First-principles data

LiMnCrF₆ (space group P-31c) by r2SCAN+U → volumetric mass density 3.76 g/cm^3; vs experimental value: LiMnCrF6 (trigonal, P321): density 3.698 g/cm³ (X-ray density)
K₃NpMo₂O₁₀ (space group P-1) by DFT (r2SCAN) → theoretical minimum direct band gap 1.92 eV
CuNiO2 (space group C2/m) by r2SCAN+U → net spin moment 0.00 Bohr magnetons per atom
Y₂Rh₃Si₅ (space group C2/c) by DFT (r2SCAN) → volumetric mass density 6.40 g/cm^3, formation energy ΔEcp relative to the most competing phases -28 meV/atom, atomisation energy per atom 5.82 eV per atom, total DOS at the Fermi energy 0.38 per eV per atom
LiCaAuSn (space group F-43m) by PBEsol with the coupling to phonons → Sommerfeld coefficient 1.48 mJ/(mol K²)
CsNaTe (space group Pnma) by r2SCAN+rVV10 → net spin moment 0.00 Bohr magnetons per atom
Si: the Si(001) surface with 2 B, 1 Si and 3 H added, structure 2eefa8 by DFT (r2SCAN) → E − E_start -7.67 eV
La₂YTh (space group P4/mmm) by anisotropic Eliashberg theory in PBEsol → critical temperature within the anisotropic Migdal–Eliashberg formalism 7.3 K